Computed values

## Pt4Ho3 [No. 148]
r2SCAN results
intraband plasma frequency: 2.99 eV
vF,rms: 4.52 ×10⁵ m/s
ρλ: 26.8 ×10⁻¹⁶ Ω m²
lowest free-carrier plasma energy: 2.86 eV
largest principal value of ωp: 3.25 eV
ρλ product along the best axis: 23.1 ×10⁻¹⁶ Ω m²

## Co5Mg2B4 [No. 69]
r2SCAN results
⟨V_Bader⟩(Mg): 5.5 Å³
⟨V_Bader⟩(Co): 12.6 Å³
⟨V_Bader⟩(B): 9.5 Å³

## Rb3Ca2PbBr9 [P-3m1]
HSE06 results
theoretical electronic band gap: 4.83 eV

## CoCa3O6 [No. 5]
r2SCAN+U results
electron effective mass: 11.00 m0